Y2Ga4ScAlN8 [Amm2] by DFT-r2SCAN → volume per atom 13 Å^3/atom
V₃Se₄S₂ [P6̄m2, #187] by r2SCAN+rVV10 → plasma frequency 0.47 eV, RMS Fermi velocity 1.56 ×10⁵ m/s, ρ0λ product 380 ×10⁻¹⁶ Ω m², plasma frequency along the direction where it is lowest 0.04 eV, largest intraband plasma frequency 0.57 eV, ρ0λ along the best axis 255 ×10⁻¹⁶ Ω m²
ThP(100)/ZnGeAs₂(100) by r2SCAN+rVV10 → shortest distance across the interface 2.37 Å, interface dipole barrier -1.02 eV
La₂MgHf [P4/mmm, #123] by DFT-r2SCAN → hyperbolic spectral bandwidth Δ(ħω) 0.00 eV, mean interband ε″ (800–2500 nm) 48
PtAlNbO6 [P2/m] by DFT-r2SCAN → crystal density 7.36 g/cm³, energy above the convex hull of competing phases 20 meV atom⁻¹, atomisation energy per atom 5.89 eV atom⁻¹
SrPbHgO2Cl2 [Cm] by DFT-r2SCAN → energy separation between the two highest valence bands 0.66 eV
Hf₂GaC(112̄0) surface [R3̄m, #166], 6.5 Å film by DFT-r2SCAN → mean nearest-neighbor separation 2.322 Å, distance between the top and bottom atomic planes of the slab 4.819 Å, shortest interatomic distance 2.149 Å
LaMg2TaN4 [Pmn21], electrons by r2SCAN + SOC → thermoelectric power (TEP) at 900 K with doping of 1e+18 per cubic centimetre -568 uV/K, thermoelectric power (TEP) at 900 K with doping of 1e+19 per cubic centimetre -371 uV/K, thermoelectric power (TEP) at 900 K with doping of 1e+20 per cubic centimetre -186 uV/K, thermoelectric power (TEP) at 900 K with doping of 1e+21 per cubic centimetre -82 uV/K
CsSnI₃ (cesium tin iodide) [Pnma, #62] by DFT-HSE06 → computed band gap 1.1 eV
Ta₄C₃ [R3m, #160] by PBEsol + SOC → Tc with μ* = 0.10 0.00 K, Tc with μ* = 0.16 0.00 K
LiGa(BO₃)(OH)·H₂O [Cc, #9] by r2SCAN+rVV10 → second-order elastic constant C11 128 GPa, second-order elastic constant C12 45.7 GPa, second-order elastic constant C13 19.7 GPa, second-order elastic constant C22 135 GPa, second-order elastic constant C23 20.3 GPa, second-order elastic constant C33 29.0 GPa
MgB2O(OH)6 [P42/n] by DFT-HSE06 → computed band gap 7.6 eV